r²SCAN with HSE06 band edges gives Mg at the Al position in ordered CuAlSe0.5S1.5 [C2, monoclinic] a unpaired electrons (charge 0) of 1 and a unpaired electrons (charge -1) of 0.00.